DFT results

Calculations on AlAsCa2FeO3 (P4/nmm, no. 129) with r²SCAN yield a K_0 of 111 GPa. With r2SCAN+rVV10, we obtain for amorphous zinc tin indium tungsten oxide (Sn/(Zn+Sn+In+W) = 0.31, In/(Zn+Sn+In+W) = 0.2, W/(Zn+Sn+In+W) = 0.13) (remark: a learned potential made the glass; this method failed its lab check; its conductivities tend to be low) an AF thermal conductivity at 100 K of 0.410 W/(m K), an AF thermal conductivity at 150 K of 0.536 W/(m K), an AF thermal conductivity at 200 K of 0.622 W/(m K), an AF thermal conductivity at 250 K of 0.682 W/(m K), an AF thermal conductivity at 400 K of 0.775 W/(m K) and an AF thermal conductivity at 500 K of 0.803 W/(m K).